Computed values

At the r2SCAN+rVV10 level, amorphous Ta54Lu35Al11 oxide (remark: a learned potential made the glass; this method failed its lab check; its conductivities tend to be low) shows a Allen-Feldman thermal conductivity (100 K) of 0.365 W/(m K), a Allen-Feldman thermal conductivity (150 K) of 0.494 W/(m K), a Allen-Feldman thermal conductivity (200 K) of 0.590 W/(m K), a Allen-Feldman thermal conductivity (250 K) of 0.661 W/(m K), a Allen-Feldman thermal conductivity (400 K) of 0.780 W/(m K) and a Allen-Feldman thermal conductivity (500 K) of 0.818 W/(m K). At the r2SCAN+rVV10 level, Pm-3m YZn(111) on R-3 ZnTiO3(0001) (remark: this method failed a lab check: work of separation) shows a work of separation of 3.14 J/m². According to DFT-r2SCAN, cubic PtAlSn [No. 216] has an elastic constant (C11) of 178 GPa, an elastic constant (C12) of 111 GPa and an elastic constant (C44) of 41.3 GPa. At the DFT-r2SCAN level, orthorhombic CaSi2B2O8 [No. 62] shows a mean phonon frequency (Ca) of 192 cm-1, a mean phonon frequency (Si) of 611 cm-1, a mean phonon frequency (B) of 836 cm-1 and a mean phonon frequency (O) of 563 cm-1. According to DFT-r2SCAN, monoclinic Hf6C5N (0 1 0) [No. 12] (outermost layer Hf2CN, subsurface Hf2C2) has a work function of 3.3 eV. According to DFT-r2SCAN, V2WMo3 [Cmmm] has a states at the Fermi level of 0.48 per eV per atom. According to DFT-HSE06, monoclinic Te2O5 [No. 15] has a calculated least direct gap of 3.56 eV, a density of 5.90 g/cm³ and an energy above competing phases of 80 meV/atom. Experimentally, Te2O5 (P21) has a density of 5.69 g/cm³. At the DFT-r2SCAN level, monoclinic CdH2P2O7 [No. 15] shows an elastic constant (C44) of 34.6 GPa, an elastic constant (C55) of 38.2 GPa, an elastic constant (C66) of 28.1 GPa, an elastic constant (C15) of -34.8 GPa, an elastic constant (C25) of -2.6 GPa and an elastic constant (C35) of -7.4 GPa. At the MS-PBEl level, tetragonal MgWRh2 [No. 123] shows a density of states within about 0.2 eV of the Fermi level of 0.572 states/eV per atom and a mean Fermi velocity of 5.846 10⁵ m/s. According to r2SCAN+SOC, Zr substituting for Sc in Sc3Pt3CuGe2 [P31m] (1 in 9) has a density of states within about 0.4 eV of the Fermi level of 0.505 states/eV per atom. According to r2SCAN with HSE06 band edges, antisite bismuth on the aluminum sublattice in cubic Bi3Al5O12 [No. 230] (Wyckoff position 16a (0, 0, 0)) (remark: further charges may be stable) has a zero phonon line (electron capture at charge +2) of 2.92 eV, a relaxation energy (electron capture at charge +2) of 1.33 eV, a mean phonon energy (electron capture at charge +2) of 82 meV and a lower bound on the Huang Rhys factor (electron capture at charge +2) of 16.1. According to r2SCAN+rVV10, orthorhombic Y2TeSe2 (0 1 1) [No. 71] has a surface energy of 0.5 J/m². At the SevenNet-0 (machine-learned potential) level, trigonal Hf2Ti2CN3 [No. 164] shows an elastic constant C44 of 109.0 GPa, a Poisson's ratio (Hill average) of 0.324, a longitudinal speed of sound in a polycrystal of 6.816 km/s, a transverse speed of sound in a polycrystal of 3.474 km/s and an elastic Debye temperature of 521.6 K. According to DFT-r2SCAN, Zr4Zn2In [Cc] has a mean Bader basin volume (Zr) of 18.3 Å³, a mean Bader basin volume (Zn) of 21.5 Å³ and a mean Bader basin volume (In) of 28.0 Å³. According to r2SCAN+rVV10 with HSE06 band edges, C on Bi's site in Sm3Au3Bi4 [I-43d] has a unpaired electrons (charge +1) of 0.00, a unpaired electrons (charge 0) of 1 and a unpaired electrons (charge -1) of 0.00. At the DFT-r2SCAN level, Ca3AuGa3Ge2 [P-62m] shows a colour CIELAB (L*) of 82, a colour CIELAB (a*) of -4, a colour CIELAB (b*) of 2 and a colour CIELAB (C*) of 4. At the r2SCAN+rVV10 level, tetragonal C28H32ClCuN8S4 [No. 82] shows a nearest neighbours (N–H) of 1.01 Å, a nearest neighbours (H–C) of 1.08 Å, a nearest neighbours (N–C) of 1.33 Å, a nearest neighbours (C–C) of 1.39 Å, a nearest neighbours (C–S) of 1.72 Å and a nearest neighbours (H–Cl) of 2.11 Å. According to DFT-r2SCAN, monoclinic NaC2O2 [No. 14] has an electrons per atom (filled shells, C 2p) of 2.2, a band centre from the valence band top (filled shells, C 2p) of -6.31 eV, an electrons per atom (filled shells, O 2p) of 4.8 and a band centre from the valence band top (filled shells, O 2p) of -4.40 eV. At the r2SCAN+rVV10 level, W (111) [Im-3m] on a rhombohedral FeBO3 (0001) substrate shows a shortest distance across of 2.02 Å and an interface dipole of -2.13 eV. According to DFT-r2SCAN, hexagonal CaMgZn [No. 189] has a unscreened plasma energy of free electrons of 5.06 eV, a least unscreened plasma energy over polarisations of 4.79 eV, a lowest plasmon of 10.79 eV, a plasmonic quality −ε1/ε2 at 633 nm of 0.79, a sunlight absorbed by an opaque piece of 25 % and a daylight through a 10 nm film of 31 %. According to DFT-r2SCAN, rhombohedral Sc4CoRu2Sn [No. 166] has a calculated band gap with spin-orbit coupling of 0.00 eV. At the DFT-r2SCAN level, rhombohedral Sr2Pd3Bi [No. 166] shows a width of hyperbolic range of 0.00 eV and a mean interband ε2 from 800 to 2500 nm of 35. At the r2SCAN+U level, cubic Ba6PuO8 [No. 225] shows a sizes of spin moments (with spin-orbit coupling, Pu) of 3.41 μB and a net spin moment (with spin-orbit coupling) of 3.84 μB per formula unit. At the r2SCAN+U level, cubic Rb2KMoF6 [No. 225] shows an energy above hull of 12 meV/atom and a density of 3.72 g/cm³. Experiment gives it a density of 3.92 g/cm³ (elpasolite, powder). At the Stillinger-Weber (force field) level, CdZn3Se3Te [Pmm2] (+2.4% uniaxial strain along [010], other dimensions held) shows a lowest optical phonon at the zone centre (negative if imaginary) of 63.27 cm⁻¹. According to r2SCAN+rVV10, orthorhombic Zn2SbN3 (1 0 0) [No. 44] has a surface ionization energy of 5.3 eV. According to DFT-r2SCAN, hexagonal TaB2 (11-20) (film 4.6 angstroms in thickness) has a surface energy of 2.6 J/m². According to DFT-HSE06, triclinic Cu2MnBr8 [No. 2] has a sizes of the largest moments within atomic spheres (Mn) of 4.52 μB and a sizes of the largest moments within atomic spheres (Cu) of 0.54 μB. At the r2SCAN+rVV10 level, SrNi(CN)4·5H2O [C2/m] shows an elastic constant (C46) of -1.0 GPa. At the PBEsol + SOC level, hexagonal YbMgGa4 [No. 187] shows a plasma energy (a) of 3.5 eV and a plasma energy (c) of 2.0 eV. According to r2SCAN+D3(BJ)-ATM, substitutional cadmium on the silicon site in β-Sr2SiO4 (1-in-4 replacement) has a substitution energy of 11.1 eV. According to DFT-r2SCAN, tetragonal MgTiNb [No. 129] has a nearest neighbours (Ti–Nb) of 2.79 Å and a nearest neighbours (Mg–Ti) of 3.06 Å.